DFT results

Within rMS-RPBEl, a neutral vacant Si site (site 3 of 3) in La2Pd3InSi4 (space group P-4m2, no. 115) (30 atoms/cell) is found to have a mean density of states in a window of roughly ±0.4 eV centred on EF of 0.385 states/eV per atom.

crystalline TiWC2 on amorphous HfO2 was studied in r2SCAN with HSE06 band edges (remark: a learned potential made the glass; doubtful), where its φBp equals 3.844 eV.